| compound | space group | theory | result |
|---|---|---|---|
| MgGa<sub>2</sub>SnN<sub>4</sub> | Pmm2, no. 25 | r2SCAN0 | unit cell volume (Z = 1) 94.30 Å³ |
| FeNi<sub>5</sub>Pd | Imm2, no. 44 | EAM (force field) | unit cell volume 163.3 Å³; number of formula units Z 2 |
| Y3CoCu | C2/m | r2SCAN meta-GGA | unit cell volume (Z = 4) 476.2 Å³ |
| Tl2SnZn2Te4 | C2/m | PBEsol+U | unit cell volume 541.8 Å³; number of atoms in the cell 18 |
| SnSi3 | Pmma | rMS-RPBEl | unit cell volume (8 atoms) 188.6 Å³ |
| MgPb<sub>2</sub>Sn<sub>2</sub>Se<sub>5</sub> | R3m, no. 160 | r2SCAN meta-GGA | unit cell volume (hexagonal axes, 30 atoms) 806.4 Å³ |
| TiGeVO6 | P-421m | r2SCAN+U | unit cell volume 355.3 Å³; number of formula units Z 4 |
| Zr2InSn | P4/mmm | DFT-LDA | unit cell volume 83.48 Å³; number of formula units Z 1 |